First-principles data

formula, space group, system, theory, remark, result
H6Mg2Os, Fm-3m, -, r2SCAN, -, electron density-of-states effective mass 2.8 mₑ; N_c at room temperature 1.2e+20 per cm³; energy difference between the first and second conduction bands 2.58 eV; hole effective mass 5.1 mₑ; m_dh* 26 mₑ; hole effective density of states (Nv) at room temperature 3.3e+21 per cm³
C3Gd2Mn2, C2/m, -, r2SCAN, -, calculated E_g 0.00 eV
Ni3Pt, I4/mmm, -, r2SCAN, -, percent change in lattice parameter a per 1% change in volume 0.34; percent change in lattice parameter c per 1% change in volume 0.31
In2SnTe2, C2/m, -, r2SCAN+rVV10, -, mean atoms-in-molecules (AIM) basin volume for In 28.7 Å^3; mean atoms-in-molecules (AIM) basin volume for Sn 27.7 Å^3; mean atoms-in-molecules (AIM) basin volume for Te 39.4 Å^3
Pb2MgSSe2, Imm2, +1.5% uniaxial strain along [100], HSE06, -, calculated min. direct gap 1.710 eV
Li2O2Pd, Immm, Li vacancy (V(Li)), r2SCAN with HSE06 band edges, further charges may be stable, E(0/1-) - E_VBM 0.81 eV; E_CBM - E(0/1-) 2.38 eV
AlMg14Mn, P-6m2, -, r2SCAN, -, number of interstitial electrons per formula unit 1.57
O5TaV, Pnma, "interchange of one Ta atom and one V atom, charge: 0", r2SCAN, -, formation energy of a close antisite pair 1.61 eV